Q: What does MACE-MPA-0 (machine-learned potential) give for orthorhombic PdAuSn₈ [C222]?
A: The unit cell volume is 507.9 Å³, the number of atoms in the cell is 20 and the volume per atom is 25.40 Å³.

Task: estimate the PBE+D3(BJ) result for CuC2N2Se2 [P-1].
Answer: volume of the conventional unit cell 129.1 Å³ and number of formula units Z 1

Q: What does DFT (PBEsol) give for Mo2PtAu [Cmmm]?
A: The unit-cell volume (Z = 2) is 122.9 Å³.

Task: estimate the DFT (PBE) result for rhombohedral BaTiO₃.
Answer: unit-cell volume (hexagonal axes, 15 atoms) 203.1 Å³

Q: What does PET-OMATPES (a learned potential that was trained on r2SCAN), at its own relaxed structure and not DFT's give for CaO?
A: The conventional cell volume is 111.0 Å³ and the number of formula units Z is 4.

Task: estimate the vdW-DF2 result for monoclinic Ga₂Al₂PSb₃ [C2].
Answer: conventional cell volume 480.2 Å³, number of atoms in the cell 16 and volume per atom 30.01 Å³

Q: What does r2SCAN meta-GGA give for orthorhombic Pt₂HfO₆ [Pmn2₁]?
A: The cell volume V is 204.1 Å³ and the number of formula units Z is 2.

Task: estimate the MACE-MPA-0 (machine-learned potential) result for rhombohedral Co₄Ga₃Pb [R3̄m].
Answer: unit cell volume (hexagonal axes, Z = 3) 332.7 Å³